r²SCAN run on cubic Sc2LaO4 (Fd-3m, No. 227) finished: unit-cell volume (56 atoms) = 800.8 Å³, volume per atom = 14.30 Å³
r2SCAN+SOC run on trigonal Ti2Ta2CN (P3m1, No. 156) finished: unit-cell volume (6 atoms) = 78.87 Å³, volume per atom = 13.15 Å³